First-principles data

r2SCAN+rVV10 run on tetragonal Sr2PtBiN [P4/mmm, tetragonal] finished: plasma energy = 4.82 eV, square root of the mean-square Fermi velocity = 9.19 ×10⁵ m/s, figure of merit ρ_0λ = 19.7 ×10⁻¹⁶ Ω m², minimum plasma frequency = 1.38 eV, maximum plasma frequency = 8.11 eV, ρλ product along the best axis = 7.05 ×10⁻¹⁶ Ω m²
DFT (r2SCAN) run on tetragonal TiNbCo2 [P4/mmm, tetragonal] finished: plasma energy = 4.08 eV, square root of the mean-square Fermi velocity = 3.65 ×10⁵ m/s, figure of merit ρ_0λ = 13.0 ×10⁻¹⁶ Ω m², minimum plasma frequency = 4.02 eV, maximum plasma frequency = 4.11 eV, ρλ product along the best axis = 12.6 ×10⁻¹⁶ Ω m²
DFT (r2SCAN) run on hexagonal Ti3SiN2 [P6_3/mmc, hexagonal] finished: plasma energy = 3.15 eV, square root of the mean-square Fermi velocity = 3.33 ×10⁵ m/s, figure of merit ρ_0λ = 17.4 ×10⁻¹⁶ Ω m², minimum plasma frequency = 2.99 eV, maximum plasma frequency = 3.23 eV, ρλ product along the best axis = 15.9 ×10⁻¹⁶ Ω m²
DFT (r2SCAN) run on orthorhombic MnRhAs2 [Pmc2_1, orthorhombic] finished: plasma energy = 2.54 eV, square root of the mean-square Fermi velocity = 3.00 ×10⁵ m/s, figure of merit ρ_0λ = 24.9 ×10⁻¹⁶ Ω m², minimum plasma frequency = 2.06 eV, maximum plasma frequency = 3.12 eV, ρλ product along the best axis = 17.5 ×10⁻¹⁶ Ω m²